First-principles data

YAG (Y3Al5O12) (space group Ia-3d), Mo on Al's site, site 16a at 0 0 0, in the growth that favours it most / r2SCAN with HSE06 band edges (remark: further charges may be stable) / charge-state +3 formation energy (E<sub>F</sub> at the VB maximum) -6.93 eV / charge-state +2 formation energy (E<sub>F</sub> at the VB maximum) -5.12 eV / charge-state +1 formation energy (E<sub>F</sub> at the VB maximum) -2.44 eV
Li<sub>2</sub>CN<sub>2</sub> (space group I4/mmm), magnesium-for-lithium substitution, in the growth regime where the defect forms most readily / r2SCAN with HSE06 band edges (remark: further charges may be stable) / charge-state +1 formation energy (E<sub>F</sub> at the VB maximum) -2.00 eV / charge-state -1 formation energy (E<sub>F</sub> at the VB maximum) 6.64 eV
BiInSe3 (space group R3m), Se on In's site, in the growth that favours it most / r2SCAN+rVV10 with HSE06 band edges / charge-state +1 formation energy (E<sub>F</sub> at the VB maximum) 0.37 eV / charge-state 0 formation energy (E<sub>F</sub> at the VB maximum) 1.08 eV / charge-state -1 formation energy (E<sub>F</sub> at the VB maximum) 1.55 eV / charge-state -3 formation energy (E<sub>F</sub> at the VB maximum) 4.50 eV
Cu2HgGeSe2S2 (space group C2), Mg on Cu's site, in the growth that favours it most / r2SCAN with HSE06 band edges / charge-state +1 formation energy (E<sub>F</sub> at the VB maximum) -0.04 eV / charge-state 0 formation energy (E<sub>F</sub> at the VB maximum) 0.71 eV
Bi<sub>2</sub>OS<sub>2</sub> (space group P4/nmm), bismuth monovacancy, Wyckoff 2c, x = 0.25, y = 0.25, z = 0.63, in the chemical potential limit that most favors the defect / r2SCAN+rVV10 with HSE06 band edges (remark: further charges may be stable) / charge-state +3 formation energy (E<sub>F</sub> at the VB maximum) 0.99 eV / charge-state +2 formation energy (E<sub>F</sub> at the VB maximum) 1.13 eV / charge-state +1 formation energy (E<sub>F</sub> at the VB maximum) 1.07 eV / charge-state 0 formation energy (E<sub>F</sub> at the VB maximum) 1.95 eV / charge-state -1 formation energy (E<sub>F</sub> at the VB maximum) 2.25 eV / charge-state -3 formation energy (E<sub>F</sub> at the VB maximum) 3.44 eV
RhSbAs (space group P21/c), Ge on As's site, in the growth that favours it most / r2SCAN with HSE06 band edges / charge-state 0 formation energy (E<sub>F</sub> at the VB maximum) 0.54 eV / charge-state -1 formation energy (E<sub>F</sub> at the VB maximum) 0.54 eV
Sr₂CoTaO₆ (space group Fm-3m), Ni_Ta, at the chemical potential limit most favorable to the defect / r2SCAN with HSE06 band edges (remark: further charges may be stable) / charge-state -1 formation energy (E<sub>F</sub> at the VB maximum) 3.59 eV / charge-state -2 formation energy (E<sub>F</sub> at the VB maximum) 5.48 eV / charge-state -3 formation energy (E<sub>F</sub> at the VB maximum) 7.65 eV
Ge(SeO3)2 (space group P21/c), interstitial Li, in the growth that favours it most / r2SCAN with HSE06 band edges (remark: further charges may be stable) / charge-state +1 formation energy (E<sub>F</sub> at the VB maximum) -1.99 eV